Simulation summary

| formula | symmetry | case | functional | result |
|---|---|---|---|---|
| NaSrBiSe3 | P21/m | - | r²SCAN | r2SCAN gap without SOC 1.95 eV |
| Nb$_{2}$Co$_{3}$Pt$_{4}$ | C2/m, no. 12 | - | r²SCAN | cell volume per atom 14.4 A^3/atom |
| Sc$_{2}$In$_{3}$Ga$_{3}$N$_{8}$ | P3m1, no. 156 | neutral Sc antisite on the In site (site 3 of 3), 48-atom cell | vdW-DF3-opt2 | calculated largest spacing between adjacent energy levels near the Fermi level 0.854 eV; calculated E$_{LUMO}$ − E$_{HOMO}$ 0.854 eV |
| Th$_{2}$MgRuTl | P2$_{1}$/m, no. 11 | - | r²SCAN | DOS at the Fermi level 0.59 per eV per atom |
| Cs2CaPu3O12 | P-1 | - | r²SCAN+U | ΔE$_{f}$ -2.53 eV atom⁻¹ |
| ZrFeCoGa | F-43m, no. 216 | - | r²SCAN | shortest Fe–Ga bond length 2.64 Å; shortest Zr–Co bond length 2.64 Å |
| beta-mercury tetraborate | - | at 300 K | r²SCAN | median velocity of phonons carrying heat along the worst-conducting direction 1.9 km s⁻¹; median lifetime of heat-carrying phonons along the direction of lowest thermal conductivity 2.3 ps |
| V3O5 | P-1 | - | r²SCAN+U | E$_{f}$(V_O) at the surface 3.25 eV |
| Sr$_{2}$CaGe$_{2}$N$_{2}$ | P2$_{1}$/m, no. 11 | - | HSE | calculated E$_{g}$ 0.00 eV |
| La$_{2}$Mg$_{15}$Al$_{2}$ | R-3m, no. 166 | - | r²SCAN | EFG V$_{zz}$ (La) 0.55 ×10²¹ V/m²; asymmetry parameter of the electric field gradient at La 0.00; magnitude of the La quadrupole coupling constant 2.74 MHz; highest-frequency La NQR line 0.586 MHz; EFG V$_{zz}$ (Al) -1.25 ×10²¹ V/m²; asymmetry parameter of the electric field gradient at Al 0.00 |
| ordered Ge$_{0.25}$Si$_{0.75}$ | P-4m2, no. 115 | - | r²SCAN shifted to the HSE06 gap | calculated onset–gap separation (E$_{onset}$ − E$_{gap}$) 1.87 eV; direct optical absorption onset E$_{onset}$ at 10 μm⁻¹ 3.09 eV; direct-transition absorption coefficient α(589 nm) 0.36 per μm; η$_{max}$ of an ideal 0.5 μm thick solar cell (direct transitions only) 6.8 % |
| tetragonal MoSi$_{2}$(001)/monoclinic CuNbO$_{3}$(110) interface | - | - | r²SCAN+rVV10 | minimum interfacial distance 1.67 Å; interface dipole -0.47 eV |